Calculated properties

* Zr2Y (R-3m): DFT-HSE06 cell volume V (hexagonal axes, 9 atoms) 237.6 Å³, volume per atom 26.39 Å³
* TiPoO4 (P21): r2SCANh unit cell volume (12 atoms) 143.9 Å³